Calculated properties

When Sc2FeIr5B2 [P4/mbm] is calculated with r2SCAN, the net magnetization is 0.5 Bohr magnetons per atom.
When glassy Ga11.2In11.2Sn11.2Zn5O61.2 is calculated with r2SCAN+rVV10 (remark: a learned potential made the glass), the mass density ρ_m is 6.30 g/cc.
When Sc5CoPd2 [Pbam] is calculated with r2SCAN, the maximum ρλ over the transport axes is 44.6 ×10⁻¹⁶ Ω m².
We ran r2SCAN+rVV10 on NaRhBr4 [C2/m] and found that its minimum Rh–Br interatomic distance is 2.51 angstrom and its minimum Na–Br interatomic distance is 2.87 angstrom.
When Sc2ZrPdO [P4/mmm] is calculated with r2SCAN, the V/N is 17 Å³/atom.
When NbTi2SiC4 [P3m1] is calculated with LDA, the DOS near E_F (about ±0.2 eV) is 0.455 states/eV per atom.
We ran r2SCAN0 on In5AlN6 [Pmm2] and found that its computed band gap is 1.8 eV.
When Ta3Fe8In [P3m1] is calculated with r2SCAN, the EFG tensor eigenvalue V_zz for In is 1.17 ×10²¹ V/m², the indium electric field gradient (EFG) asymmetry parameter is 0.00, the magnitude of C_Q(In) is 21.8 MHz and the highest In NQR frequency is 3.64 MHz.